Calculated properties

r2SCAN meta-GGA predicts that tetragonal Ba₂ScZn₃Sn₄ (space group #115) has a Ba-5d N(E_F) per eV per Ba atom of 0.31, a Sc-3d N(E_F) per eV per Sc atom of 0.87, a Zn-3d N(E_F) per eV per Zn atom of 0.006, a Sn-5s N(E_F) per eV per Sn atom of 0.040 and a Sn-5p N(E_F) per eV per Sn atom of 0.18.
r2SCAN meta-GGA gives In7Ga2 (space group P-31m) an In-5s N(E_F) per eV per In atom of 0.093, an In-5p N(E_F) per eV per In atom of 0.29, a Ga-4s N(E_F) per eV per Ga atom of 0.066 and a Ga-4p N(E_F) per eV per Ga atom of 0.35.
r2SCAN meta-GGA gives orthorhombic ScIrPtZn (space group #47) a Sc-3d N(E_F) per eV per Sc atom of 0.11, an Ir-5d N(E_F) per eV per Ir atom of 0.17, a Pt-5d N(E_F) per eV per Pt atom of 0.079 and a Zn-3d N(E_F) per eV per Zn atom of 0.009.
r2SCAN meta-GGA gives trigonal Ba₂InSn₆ (space group #164) a Ba-5d N(E_F) per eV per Ba atom of 0.33, an In-5s N(E_F) per eV per In atom of 0.13, an In-5p N(E_F) per eV per In atom of 0.25, a Sn-5s N(E_F) per eV per Sn atom of 0.050 and a Sn-5p N(E_F) per eV per Sn atom of 0.36.
r2SCAN meta-GGA predicts that orthorhombic LaYPd₄ (space group #63) has a La-5d N(E_F) per eV per La atom of 0.36, a La-4f N(E_F) per eV per La atom of 0.032, an Y-4d N(E_F) per eV per Y atom of 0.40 and a Pd-4d N(E_F) per eV per Pd atom of 0.057.
r2SCAN meta-GGA gives Y3Pt2ZnIn3 (space group P-62m) an Y-4d N(E_F) per eV per Y atom of 0.48, a Pt-5d N(E_F) per eV per Pt atom of 0.15, a Zn-3d N(E_F) per eV per Zn atom of 0.008, an In-5s N(E_F) per eV per In atom of 0.038 and an In-5p N(E_F) per eV per In atom of 0.31.
r2SCAN meta-GGA gives monoclinic BaLa₈Ir₅ (space group #12) a Ba-5d N(E_F) per eV per Ba atom of 1.08, a La-5d N(E_F) per eV per La atom of 0.71, a La-4f N(E_F) per eV per La atom of 0.061 and an Ir-5d N(E_F) per eV per Ir atom of 0.12.
r2SCAN meta-GGA predicts that tetragonal LaCu₂Si₂ (space group #139) has a La-5d N(E_F) per eV per La atom of 0.38, a La-4f N(E_F) per eV per La atom of 0.078, a Cu-3d N(E_F) per eV per Cu atom of 0.097 and a Si-3p N(E_F) per eV per Si atom of 0.28.
r2SCAN meta-GGA gives orthorhombic Ta₃Ir₄Ga (space group #47) a Ta-5d N(E_F) per eV per Ta atom of 0.89, an Ir-5d N(E_F) per eV per Ir atom of 0.38, a Ga-4s N(E_F) per eV per Ga atom of 0.022 and a Ga-4p N(E_F) per eV per Ga atom of 0.19.
r2SCAN+rVV10 predicts that cubic Ce₄Sb₃ (space group #220) has a Ce-5d N(E_F) per eV per Ce atom of 0.45, a Ce-4f N(E_F) per eV per Ce atom of 0.27, a Sb-5s N(E_F) per eV per Sb atom of 0.005 and a Sb-5p N(E_F) per eV per Sb atom of 0.035.
r2SCAN meta-GGA gives tetragonal Pt₅Ge₂ (space group #123) a Pt-5d N(E_F) per eV per Pt atom of 0.14, a Ge-4s N(E_F) per eV per Ge atom of 0.008 and a Ge-4p N(E_F) per eV per Ge atom of 0.059.
r2SCAN meta-GGA predicts that tetragonal YSc₂Al₃ (space group #123) has an Y-4d N(E_F) per eV per Y atom of 0.45, a Sc-3d N(E_F) per eV per Sc atom of 0.57 and an Al-3p N(E_F) per eV per Al atom of 0.11.
r2SCAN meta-GGA gives tetragonal Mg₄PtAu₃ (space group #123) a Pt-5d N(E_F) per eV per Pt atom of 0.25 and an Au-5d N(E_F) per eV per Au atom of 0.044.
r2SCAN meta-GGA gives LaNiPtAl5 (space group Imm2) a La-5d N(E_F) per eV per La atom of 0.42, a La-4f N(E_F) per eV per La atom of 0.092, a Ni-3d N(E_F) per eV per Ni atom of 0.27, a Pt-5d N(E_F) per eV per Pt atom of 0.15 and an Al-3p N(E_F) per eV per Al atom of 0.20.
r2SCAN meta-GGA predicts that tetragonal HfPt₉In₂ (space group #123) has a Hf-5d N(E_F) per eV per Hf atom of 0.16, a Pt-5d N(E_F) per eV per Pt atom of 0.68, an In-5s N(E_F) per eV per In atom of 0.056 and an In-5p N(E_F) per eV per In atom of 0.056.
r2SCAN meta-GGA predicts that tetragonal Ag₅SeF₄ (space group #87) has an Ag-4d N(E_F) per eV per Ag atom of 0.44, a Se-4p N(E_F) per eV per Se atom of 1.49 and a F-2p N(E_F) per eV per F atom of 0.17.